Computed values

Calculations on Sc3TaN4 in Cmmm with r²SCAN yield a net magnetic moment of 0.00 μB per formula unit.
With PBE, we obtain for B2 platinum manganese in Pm-3m (remark: not the ground state) a net magnetic moment of 4.53 μB per formula unit.
Calculations on MgCoNi in Amm2 with r²SCAN yield a net magnetic moment of 2.00 μB per formula unit.
Calculations on Li<sub>2</sub>TiP<sub>2</sub> (lithium titanium phosphide) in I-42d with r2SCAN+rVV10 yield a net magnetic moment of 0.00 μB per formula unit.
With r²SCAN, we obtain for Li2USe3 in C2/m a net magnetic moment of 2.00 μB per formula unit.
Calculations on La3ScGe3 in Pnma with r²SCAN yield a net magnetic moment of 0.00 μB per formula unit.
Calculations on V7Ni2Sb8 in Cm with r²SCAN yield a net magnetic moment of 2.22 μB per formula unit.
Calculations on EuGe<sub>2</sub>P<sub>2</sub> in R-3m with r2SCAN+rVV10 (remark: another spin order may be lower) yield a net magnetic moment of 7.01 μB per formula unit.